formula & space group & functional & remark & result \\
\hline
hexagonal LiGaSn & No. 187 & r2SCAN & - & unit cell volume (6 atoms) 125.4 Å³ \\
orthorhombic Pd$_{4}$Pt$_{2}$Ge$_{3}$ & No. 38 & PBEsol & - & unit cell volume (18 atoms) 269.1 Å³ \\
rhombohedral GaTiO$_{3}$ & No. 148 & PBEsol & - & unit cell volume (hexagonal axes) 303.5 Å³; number of formula units Z 6; volume per atom 10.12 Å³ \\
GeP3 & R-3m & PET-MAD-S 1.6 (machine-learned potential) & - & unit cell volume (hexagonal axes, Z = 6) 429.1 Å³ \\
Ta2Sn & I4/mmm & r²SCAN+SOC & - & unit cell volume 113.7 Å³; number of formula units Z 2 \\
monoclinic Sr$_{6}$ZnIr$_{2}$O$_{12}$ & No. 12 & r2SCAN & - & unit cell volume 585.1 Å³; number of formula units Z 2 \\
monoclinic Ti$_{2}$MoS$_{4}$Se$_{2}$ & No. 8 & r²SCAN+D3(BJ) & - & unit cell volume (Z = 2) 346.4 Å³ \\
HP-Bi$_{2}$O$_{3}$ & - & r2SCAN & - & unit cell volume (20 atoms) 321.0 Å³; volume per atom 16.05 Å³ \\
Ni5Pt6 & P1 & r2SCAN & - & unit cell volume 148.5 Å³; number of formula units Z 1 \\
orthorhombic Cr$_{3}$C$_{2}$ & No. 62 & HSE06+D3 & - & unit cell volume 177.4 Å³; number of atoms in the cell 20 \\
tetragonal Fe$_{2}$CoNi & No. 123 & EAM (force field) & doubtful: it relaxed to a cell whose proportions differ from the given one's by over 8% & unit cell volume (Z = 1) 45.81 Å³ \\
monoclinic Cs$_{12}$O$_{3}$Te$_{2}$ & No. 6 & r2SCAN & - & unit cell volume (17 atoms) 906.8 Å³ \\
tetragonal FeAg & No. 123 & MACE-MPA-0 (machine-learned potential) & - & unit cell volume (2 atoms) 30.11 Å³ \\
Pt2GeS6 & P-31m & r²SCAN+rVV10 & - & unit cell volume 175.9 Å³; number of atoms in the cell 9 \\
trigonal Co$_{3}$Ni$_{4}$Cu$_{3}$ & No. 156 & PET-OMat-S (machine-learned potential) & - & unit cell volume (Z = 1) 110.7 Å³ \\
PtNiCo2B4 & Cm & SG4 & - & unit cell volume (16 atoms) 134.9 Å³; volume per atom 8.432 Å³ \\